Calculated properties

According to r²SCAN, Mg2ZrPt in Cmcm has a convex hull distance ΔE_hull of 81 meV atom⁻¹, a cohesive energy of the solid of 4.26 eV per atom, a D(EF) of 0.56 per eV per atom, a bare Sommerfeld coefficient of 5.28 mJ/(mol K²), a mass per unit volume of 7.00 g cm⁻³ and a formation energy per atom including spin-orbit coupling of -0.562 eV per atom.
At the r²SCAN level, Mg6ZnSb in Amm2 shows a convex hull distance ΔE_hull of 141 meV atom⁻¹, a cohesive energy of the solid of 1.84 eV per atom, a D(EF) of 0.31 per eV per atom, a bare Sommerfeld coefficient of 5.76 mJ/(mol K²), a mass per unit volume of 3.20 g cm⁻³ and a formation energy per atom including spin-orbit coupling of -0.051 eV per atom.
At the r2SCAN+U+rVV10 level, KFe3Cl8 in C2/m shows a convex hull distance ΔE_hull of 81 meV atom⁻¹, a D(EF) of 0.67 per eV per atom, a bare Sommerfeld coefficient of 18.8 mJ/(mol K²) and a mass per unit volume of 2.64 g cm⁻³.
According to r2SCAN+rVV10, Zr2NbTe4 in C2/m has a convex hull distance ΔE_hull of 58 meV atom⁻¹, a cohesive energy of the solid of 4.97 eV per atom, a D(EF) of 0.38 per eV per atom, a bare Sommerfeld coefficient of 6.23 mJ/(mol K²), a mass per unit volume of 7.01 g cm⁻³ and a formation energy per atom including spin-orbit coupling of -0.856 eV per atom.
According to r²SCAN, ScRuGe2 in Pbam has a convex hull distance ΔE_hull of 0.0 meV atom⁻¹, a cohesive energy of the solid of 5.21 eV per atom, a D(EF) of 0.43 per eV per atom, a bare Sommerfeld coefficient of 4.08 mJ/(mol K²) and a mass per unit volume of 7.41 g cm⁻³.
At the r²SCAN level, SrMg2Sn2 in I4/mmm shows a convex hull distance ΔE_hull of 0.0 meV atom⁻¹, a cohesive energy of the solid of 2.85 eV per atom, a D(EF) of 0.25 per eV per atom, a bare Sommerfeld coefficient of 2.95 mJ/(mol K²), a mass per unit volume of 4.41 g cm⁻³ and a formation energy per atom including spin-orbit coupling of -0.508 eV per atom.
At the r²SCAN level, HfPt2 in Cmcm shows a convex hull distance ΔE_hull of 64 meV atom⁻¹, a cohesive energy of the solid of 7.02 eV per atom, a D(EF) of 0.53 per eV per atom, a bare Sommerfeld coefficient of 3.75 mJ/(mol K²), a mass per unit volume of 18.42 g cm⁻³ and a formation energy per atom including spin-orbit coupling of -1.079 eV per atom.
At the r²SCAN level, Zr3Ag in Imm2 shows a convex hull distance ΔE_hull of 89 meV atom⁻¹, a cohesive energy of the solid of 4.97 eV per atom, a D(EF) of 1.04 per eV per atom, a bare Sommerfeld coefficient of 9.80 mJ/(mol K²) and a mass per unit volume of 7.32 g cm⁻³.
At the r²SCAN level, AcH2 in Fm-3m shows a convex hull distance ΔE_hull of 0.0 meV atom⁻¹, a cohesive energy of the solid of 3.42 eV per atom, a D(EF) of 0.29 per eV per atom, a bare Sommerfeld coefficient of 2.04 mJ/(mol K²), a mass per unit volume of 7.34 g cm⁻³ and a formation energy per atom including spin-orbit coupling of -0.687 eV per atom. In experiments on it, the density is 8.35 g/cm³ (CaF2 type, hydrogen content uncertain, AcH2+x, X-ray diffraction).
According to r²SCAN, MnNi2Rh3 in Cmmm has a convex hull distance ΔE_hull of 44 meV atom⁻¹, a cohesive energy of the solid of 4.92 eV per atom, a D(EF) of 1.07 per eV per atom, a bare Sommerfeld coefficient of 15.12 mJ/(mol K²) and a mass per unit volume of 10.49 g cm⁻³.
At the r²SCAN level, Mn2RhPt5 in Pbam shows a convex hull distance ΔE_hull of 10 meV atom⁻¹, a cohesive energy of the solid of 5.51 eV per atom, a D(EF) of 0.71 per eV per atom, a bare Sommerfeld coefficient of 13.36 mJ/(mol K²), a mass per unit volume of 16.74 g cm⁻³ and a formation energy per atom including spin-orbit coupling of -0.456 eV per atom.
According to r²SCAN, ScHf2P2 in P4/mbm has a convex hull distance ΔE_hull of 107 meV atom⁻¹, a cohesive energy of the solid of 5.93 eV per atom, a D(EF) of 0.39 per eV per atom, a bare Sommerfeld coefficient of 4.60 mJ/(mol K²), a mass per unit volume of 8.88 g cm⁻³ and a formation energy per atom including spin-orbit coupling of -1.228 eV per atom.
According to r²SCAN, Sc2Rh5Sn in Pbam has a convex hull distance ΔE_hull of 0.0 meV atom⁻¹, a cohesive energy of the solid of 5.63 eV per atom, a D(EF) of 0.70 per eV per atom, a bare Sommerfeld coefficient of 13.28 mJ/(mol K²), a mass per unit volume of 9.63 g cm⁻³ and a formation energy per atom including spin-orbit coupling of -0.812 eV per atom.
At the r²SCAN level, Sc8IrAg2 in C2/m shows a convex hull distance ΔE_hull of 12 meV atom⁻¹, a cohesive energy of the solid of 4.45 eV per atom, a D(EF) of 0.44 per eV per atom, a bare Sommerfeld coefficient of 11.6 mJ/(mol K²), a mass per unit volume of 5.39 g cm⁻³ and a formation energy per atom including spin-orbit coupling of -0.349 eV per atom.
According to r²SCAN, Mg4GaSn in P4/mmm has a convex hull distance ΔE_hull of 34 meV atom⁻¹, a cohesive energy of the solid of 2.33 eV per atom, a D(EF) of 0.37 per eV per atom, a bare Sommerfeld coefficient of 5.22 mJ/(mol K²), a mass per unit volume of 3.28 g cm⁻³ and a formation energy per atom including spin-orbit coupling of -0.175 eV per atom.
At the r²SCAN level, ScPtP in P2_1/m shows a convex hull distance ΔE_hull of 8 meV atom⁻¹, a cohesive energy of the solid of 5.71 eV per atom, a D(EF) of 0.19 per eV per atom, a bare Sommerfeld coefficient of 1.35 mJ/(mol K²), a mass per unit volume of 9.53 g cm⁻³ and a formation energy per atom including spin-orbit coupling of -1.329 eV per atom.
At the r²SCAN level, SrPt2Sb2 in I4/mmm shows a convex hull distance ΔE_hull of 100 meV atom⁻¹, a cohesive energy of the solid of 4.40 eV per atom, a D(EF) of 0.36 per eV per atom, a bare Sommerfeld coefficient of 4.30 mJ/(mol K²), a mass per unit volume of 9.92 g cm⁻³ and a formation energy per atom including spin-orbit coupling of -0.709 eV per atom. Measurements on SrPt2Sb2 (phase not stated) find a Sommerfeld coefficient of 9.2 mJ/(mol K²) (polycrystal, arc-melted; structure differs from tetragonal CaBe2Ge2 type).
At the r²SCAN level, Ba2Au4GaGe3 in P-4m2 shows a convex hull distance ΔE_hull of 6 meV atom⁻¹, a cohesive energy of the solid of 3.78 eV per atom, a D(EF) of 0.43 per eV per atom, a bare Sommerfeld coefficient of 10.0 mJ/(mol K²), a mass per unit volume of 9.88 g cm⁻³ and a formation energy per atom including spin-orbit coupling of -0.572 eV per atom.
At the r²SCAN level, Y5Pt2O12 in C2/m shows a convex hull distance ΔE_hull of 33 meV atom⁻¹, a cohesive energy of the solid of 6.27 eV per atom, a D(EF) of 0.29 per eV per atom, a bare Sommerfeld coefficient of 12.9 mJ/(mol K²), a mass per unit volume of 6.77 g cm⁻³ and a formation energy per atom including spin-orbit coupling of -2.810 eV per atom.
At the r²SCAN level, MgMnPd6 in P4/mmm shows a convex hull distance ΔE_hull of 5 meV atom⁻¹, a cohesive energy of the solid of 4.11 eV per atom, a D(EF) of 0.85 per eV per atom, a bare Sommerfeld coefficient of 16.08 mJ/(mol K²) and a mass per unit volume of 9.92 g cm⁻³.
According to r²SCAN, Sc4NiAl3 in P4/mmm has a convex hull distance ΔE_hull of 54 meV atom⁻¹, a cohesive energy of the solid of 4.42 eV per atom, a D(EF) of 0.40 per eV per atom, a bare Sommerfeld coefficient of 7.60 mJ/(mol K²) and a mass per unit volume of 3.62 g cm⁻³.
According to r²SCAN, Fe3Al13 in R3c has a convex hull distance ΔE_hull of 15 meV atom⁻¹, a cohesive energy of the solid of 3.95 eV per atom, a D(EF) of 0.42 per eV per atom, a bare Sommerfeld coefficient of 15.8 mJ/(mol K²) and a mass per unit volume of 3.77 g cm⁻³.
According to r2SCAN+rVV10, TiSbSe4 in C2/m has a convex hull distance ΔE_hull of 38 meV atom⁻¹, a cohesive energy of the solid of 3.82 eV per atom, a D(EF) of 0.36 per eV per atom, a bare Sommerfeld coefficient of 5.10 mJ/(mol K²), a mass per unit volume of 5.43 g cm⁻³ and a formation energy per atom including spin-orbit coupling of -0.732 eV per atom.
At the r2SCAN+rVV10 level, Au3Sn2Sb2 in C2/m shows a convex hull distance ΔE_hull of 29 meV atom⁻¹, a cohesive energy of the solid of 3.50 eV per atom, a D(EF) of 0.38 per eV per atom, a bare Sommerfeld coefficient of 6.37 mJ/(mol K²), a mass per unit volume of 10.61 g cm⁻³ and a formation energy per atom including spin-orbit coupling of -0.083 eV per atom.